According to DFT (r2SCAN), a complex of Si incorporated on the Y sublattice and an Y monovacancy (Si_Y–V_Y) in C-type Y2O3 (remark: the host may rearrange around Si_Y–v_Y(+1); the host may rearrange around Si_Y–v_Y(0)) has a metastable transition level above valence band (+1/0) of 1.01 eV.